Crystal & Theory & Remark & Result \\
\hline
tetragonal SrGa$_4$(112) grown on cubic YP(100) & r2SCAN+rVV10 & - & interfacial work of separation 0.98 J/m2; shortest nearest-neighbour distance across the interface 2.49 Å; work function difference (film minus the substrate) -0.18 eV \\
tetragonal TiH$_2$(112) grown on cubic Gd$_3$Ga$_5$O$_{12}$(110) & r2SCAN+rVV10 & this method failed a lab check: work of separation & interfacial work of separation 2.27 J/m2 \\
cubic MgSe(100) grown on cubic LaN(100) & r2SCAN+rVV10 & - & interfacial work of separation 1.06 J/m2; shortest nearest-neighbour distance across the interface 2.45 Å; interface dipole barrier 2.60 eV \\
Cu(001) on GeO2(100) (rutile structure) & r2SCAN+rVV10 & this method failed a lab check: a work of adhesion's change between two substrates & interfacial work of separation 1.04 J/m2; effective work of adhesion min(W$_{sep}$, 2γ_metal) 1.04 J/m2; angle of contact 119 ° \\
stack of two CuInP$_2$Se$_6$ monolayers & r2SCAN+rVV10 & this method failed a lab check: work of separation & work of adhesion 0.292 J/m2 \\
hexagonal MgB$_2$(10-10) grown on tetragonal Bi$_2$O$_2$Se(103) & r2SCAN+rVV10 & this method failed a lab check: work of separation & interfacial work of separation 1.86 J/m2 \\
Fm-3m RbF(100) on P4/nmm BaHfN2(001), fit 2 & r2SCAN+rVV10 & - & interfacial work of separation 0.547 J/m2; shortest nearest-neighbour distance across the interface 2.65 Å; interface dipole barrier -0.854 eV \\
I4/mmm TiAl3(001) on P-3m1 SiTe2(01-11) & r2SCAN+rVV10 & - & interfacial work of separation 2.58 J/m2; shortest nearest-neighbour distance across the interface 2.62 Å; work function difference (film minus the substrate) -0.33 eV \\
I41/amd Mo2N(001) on Pnma SrZrO3(010) & r2SCAN+rVV10 & this method failed a lab check: work of separation & interfacial work of separation 2.56 J/m2 \\
tetragonal Ta$_4$N$_5$(001) grown on rhombohedral B(01-12) & r2SCAN+rVV10 & this method failed a lab check: work of separation & interfacial work of separation 2.75 J/m2 \\
P2/c InNbO4(110) on P-4m2 InGaAs2(100) [zincblende (110)] & r2SCAN+rVV10 & - & interfacial work of separation 0.63 J/m2; shortest nearest-neighbour distance across the interface 1.90 Å; interface dipole barrier 0.16 eV \\
cubic C(100) grown on monoclinic HfZrO$_4$(001) [ferroelectric hafnia (100)] & r2SCAN+rVV10 & - & interfacial work of separation 2.91 J/m2; shortest nearest-neighbour distance across the interface 1.43 Å; interface dipole barrier 1.44 eV \\
trigonal ZrSe$_2$(0001) grown on monoclinic BiO$_2$(111) & r2SCAN+rVV10 & - & interfacial work of separation 0.755 J/m2; shortest nearest-neighbour distance across the interface 1.77 Å; interface dipole barrier -0.766 eV \\
pyrochlore Gd$_2$Sn$_2$O$_7$(110) grown on cubic TiPtGe(110) & r2SCAN+rVV10 & - & interfacial work of separation 1.80 J/m2; shortest nearest-neighbour distance across the interface 1.84 Å; interface dipole barrier -0.85 eV \\
rhombohedral Bi$_2$Se$_3$(0001) grown on cubic Na$_2$Se(111) & r2SCAN+rVV10 & - & interfacial work of separation 0.258 J/m2; shortest nearest-neighbour distance across the interface 2.95 Å; interface dipole barrier 0.635 eV \\
cubic SiGe(110) grown on monoclinic La$_2$Si$_2$O$_7$(011) & r2SCAN+rVV10 & - & interfacial work of separation 0.78 J/m2; shortest nearest-neighbour distance across the interface 1.70 Å; interface dipole barrier 2.28 eV \\
R-3m RbNdSe2(0001) on Pbca ZnAs(001) & r2SCAN+rVV10 & - & interfacial work of separation 0.234 J/m2; shortest nearest-neighbour distance across the interface 3.49 Å; interface dipole barrier -2.20 eV \\
P63/mmc Tl(0001) on F-43m CdTe(111)B & r2SCAN+rVV10 & this method failed a lab check: work of separation & interfacial work of separation 0.676 J/m2 \\
cubic ZnSe$_2$(100) grown on tetragonal ThOS(001) & r2SCAN+rVV10 & - & interfacial work of separation 0.384 J/m2; shortest nearest-neighbour distance across the interface 2.40 Å; interface dipole barrier -0.0407 eV \\
Ru(0001) on YVO$_4$(110) & r2SCAN+rVV10 & this method failed a lab check: a work of adhesion's change between two substrates & interfacial work of separation 1.13 J/m2; effective work of adhesion min(W$_{sep}$, 2γ_metal) 1.13 J/m2; angle of contact 131 ° \\
P63/mmc NbSe2(0001) on R3m ZrCl2(0001) & r2SCAN+rVV10 & this method failed a lab check: work of separation & interfacial work of separation 0.374 J/m2 \\
P-3m1 NiTe2(0001) on R-3 CrCl3(0001) & r2SCAN+rVV10 & this method failed a lab check: work of separation & interfacial work of separation 0.25 J/m2 \\
Fm-3m LaSe(100) on P4/nmm CaHI(001) & r2SCAN+rVV10 & this method failed a lab check: work of separation & interfacial work of separation 0.303 J/m2 \\
Fm-3m Cu(111) on Pm-3m ScPt3(111), fit 3 & r2SCAN+rVV10 & - & interfacial work of separation 3.60 J/m2; shortest nearest-neighbour distance across the interface 2.46 Å; work function difference (film minus the substrate) 0.161 eV \\